FeIn2S4 (I-42m), at 600 K by r²SCAN+rVV10 → frequency at which the normalised accumulated lattice thermal conductivity reaches 50% 39 cm^-1, frequency at which the normalised accumulated lattice thermal conductivity reaches 90% 74 cm^-1
tetragonal NiRhTaO<sub>6</sub> (P4<sub>2</sub>nm), for T = 600 K by r²SCAN+U → frequency at which the normalised accumulated lattice thermal conductivity reaches 50% 62 cm^-1, frequency at which the normalised accumulated lattice thermal conductivity reaches 90% 215 cm^-1
rhombohedral Ga<sub>3</sub>AlO<sub>6</sub> (R-3), for T = 600 K by DFT (r2SCAN) → frequency at which the normalised accumulated lattice thermal conductivity reaches 50% 94 cm^-1, frequency at which the normalised accumulated lattice thermal conductivity reaches 90% 208 cm^-1
tetragonal Cu<sub>4</sub>ZrTe<sub>4</sub> (I-42m), for T = 600 K by r²SCAN+rVV10 → frequency at which the normalised accumulated lattice thermal conductivity reaches 50% 32 cm^-1, frequency at which the normalised accumulated lattice thermal conductivity reaches 90% 66 cm^-1
rhombohedral ZnSnAs<sub>2</sub> (R3m), for T = 300 K by r²SCAN+rVV10 → frequency at which the normalised accumulated lattice thermal conductivity reaches 50% 43 cm^-1, frequency at which the normalised accumulated lattice thermal conductivity reaches 90% 81 cm^-1
orthorhombic Hf<sub>2</sub>ZrN<sub>4</sub> (Cmcm), for T = 600 K by DFT (r2SCAN) → frequency at which the normalised accumulated lattice thermal conductivity reaches 50% 104 cm^-1, frequency at which the normalised accumulated lattice thermal conductivity reaches 90% 258 cm^-1
monoclinic LaTaO<sub>4</sub> (C2/c), for T = 300 K by DFT (r2SCAN) → frequency at which the normalised accumulated lattice thermal conductivity reaches 50% 66 cm^-1, frequency at which the normalised accumulated lattice thermal conductivity reaches 90% 340 cm^-1
Ni2PdO4 (Cmmm), at 600 K by r²SCAN+U → frequency at which the normalised accumulated lattice thermal conductivity reaches 50% 90 cm^-1, frequency at which the normalised accumulated lattice thermal conductivity reaches 90% 276 cm^-1
BaAlSi4O3N5 (Cmc21), at 600 K by DFT (r2SCAN) → frequency at which the normalised accumulated lattice thermal conductivity reaches 50% 308 cm^-1, frequency at which the normalised accumulated lattice thermal conductivity reaches 90% 645 cm^-1
Fe-langasite Sr<sub>3</sub>Fe<sub>3</sub>SbSi<sub>2</sub>O<sub>14</sub>, for T = 300 K by r²SCAN+U → frequency at which the normalised accumulated lattice thermal conductivity reaches 50% 77 cm^-1, frequency at which the normalised accumulated lattice thermal conductivity reaches 90% 333 cm^-1
SrGaAs (Pnma), at 300 K by r²SCAN+rVV10 → frequency at which the normalised accumulated lattice thermal conductivity reaches 50% 51 cm^-1, frequency at which the normalised accumulated lattice thermal conductivity reaches 90% 123 cm^-1
Cu2SnTe3 (Imm2), at 300 K by r²SCAN+rVV10 → frequency at which the normalised accumulated lattice thermal conductivity reaches 50% 32 cm^-1, frequency at which the normalised accumulated lattice thermal conductivity reaches 90% 70 cm^-1
wolframite-type MgWO<sub>4</sub>, for T = 600 K by DFT (r2SCAN) → frequency at which the normalised accumulated lattice thermal conductivity reaches 50% 76 cm^-1, frequency at which the normalised accumulated lattice thermal conductivity reaches 90% 370 cm^-1
trigonal SrSnIrO<sub>6</sub> (P-31c), for T = 600 K by DFT (r2SCAN) → frequency at which the normalised accumulated lattice thermal conductivity reaches 50% 55 cm^-1, frequency at which the normalised accumulated lattice thermal conductivity reaches 90% 123 cm^-1
tetragonal CaGaAlSe<sub>4</sub> (P4/nbm), for T = 300 K by r²SCAN+rVV10 → frequency at which the normalised accumulated lattice thermal conductivity reaches 50% 48 cm^-1, frequency at which the normalised accumulated lattice thermal conductivity reaches 90% 144 cm^-1
CaLa2F8 (C2/m), at 300 K by DFT (r2SCAN) → frequency at which the normalised accumulated lattice thermal conductivity reaches 50% 56 cm^-1, frequency at which the normalised accumulated lattice thermal conductivity reaches 90% 186 cm^-1
orthorhombic ZnScGaO<sub>4</sub> (Imma), for T = 300 K by DFT (r2SCAN) → frequency at which the normalised accumulated lattice thermal conductivity reaches 50% 67 cm^-1, frequency at which the normalised accumulated lattice thermal conductivity reaches 90% 181 cm^-1
defect chalcopyrite HgGa2Se4 (I-4), at 600 K by r²SCAN+rVV10 → frequency at which the normalised accumulated lattice thermal conductivity reaches 50% 23 cm^-1, frequency at which the normalised accumulated lattice thermal conductivity reaches 90% 71 cm^-1
monoclinic LiScP<sub>2</sub>O<sub>7</sub> (P2<sub>1</sub>), for T = 600 K by DFT (r2SCAN) → frequency at which the normalised accumulated lattice thermal conductivity reaches 50% 57 cm^-1, frequency at which the normalised accumulated lattice thermal conductivity reaches 90% 260 cm^-1
trigonal Ba<sub>3</sub>ZnSb<sub>2</sub>O<sub>9</sub> (P-3m1), for T = 600 K by DFT (r2SCAN) → frequency at which the normalised accumulated lattice thermal conductivity reaches 50% 59 cm^-1, frequency at which the normalised accumulated lattice thermal conductivity reaches 90% 220 cm^-1
trigonal Sr<sub>3</sub>Ga<sub>3</sub>Ge<sub>2</sub>SbO<sub>14</sub> (P321), for T = 300 K by DFT (r2SCAN) → frequency at which the normalised accumulated lattice thermal conductivity reaches 50% 53 cm^-1, frequency at which the normalised accumulated lattice thermal conductivity reaches 90% 240 cm^-1
orthorhombic Ba<sub>2</sub>SnS<sub>3</sub>F<sub>2</sub> (Pnma), for T = 300 K by DFT (r2SCAN) → frequency at which the normalised accumulated lattice thermal conductivity reaches 50% 37 cm^-1, frequency at which the normalised accumulated lattice thermal conductivity reaches 90% 92 cm^-1
double perovskite LiLa<sub>2</sub>SbO<sub>6</sub>, for T = 300 K by DFT (r2SCAN) → frequency at which the normalised accumulated lattice thermal conductivity reaches 50% 51 cm^-1, frequency at which the normalised accumulated lattice thermal conductivity reaches 90% 134 cm^-1
PbCl2-type ThS<sub>2</sub> (Pnma), for T = 600 K by DFT (r2SCAN) → frequency at which the normalised accumulated lattice thermal conductivity reaches 50% 42 cm^-1, frequency at which the normalised accumulated lattice thermal conductivity reaches 90% 196 cm^-1
monoclinic InCrF<sub>4</sub> (C2/m), for T = 300 K by r²SCAN+U+rVV10 → frequency at which the normalised accumulated lattice thermal conductivity reaches 50% 91 cm^-1, frequency at which the normalised accumulated lattice thermal conductivity reaches 90% 478 cm^-1
K2Li2USe4 (C2/m, #12), T/K = 300 by r²SCAN+rVV10 → frequency at which the normalised accumulated lattice thermal conductivity reaches 50% 47 cm^-1, frequency at which the normalised accumulated lattice thermal conductivity reaches 90% 114 cm^-1
trigonal Ba<sub>2</sub>CaSe<sub>3</sub> (P-3m1), for T = 600 K by r²SCAN+rVV10 → frequency at which the normalised accumulated lattice thermal conductivity reaches 50% 52 cm^-1, frequency at which the normalised accumulated lattice thermal conductivity reaches 90% 102 cm^-1
cubic Li<sub>2</sub>MgSi (P-43m), for T = 300 K by DFT (r2SCAN) → frequency at which the normalised accumulated lattice thermal conductivity reaches 50% 84 cm^-1, frequency at which the normalised accumulated lattice thermal conductivity reaches 90% 213 cm^-1
orthorhombic CsCuO<sub>2</sub> (Cmcm), for T = 300 K by DFT (r2SCAN) → frequency at which the normalised accumulated lattice thermal conductivity reaches 50% 198 cm^-1, frequency at which the normalised accumulated lattice thermal conductivity reaches 90% 322 cm^-1
monoclinic GeAsP (P2<sub>1</sub>), for T = 300 K by r²SCAN+rVV10 → frequency at which the normalised accumulated lattice thermal conductivity reaches 50% 41 cm^-1, frequency at which the normalised accumulated lattice thermal conductivity reaches 90% 93 cm^-1
NiS6F2 (C2/m), at 300 K by r²SCAN+rVV10 → frequency at which the normalised accumulated lattice thermal conductivity reaches 50% 67 cm^-1, frequency at which the normalised accumulated lattice thermal conductivity reaches 90% 160 cm^-1
rhombohedral NaBa<sub>3</sub>BiO<sub>6</sub> (R-3c), for T = 600 K by DFT (r2SCAN) → frequency at which the normalised accumulated lattice thermal conductivity reaches 50% 44 cm^-1, frequency at which the normalised accumulated lattice thermal conductivity reaches 90% 122 cm^-1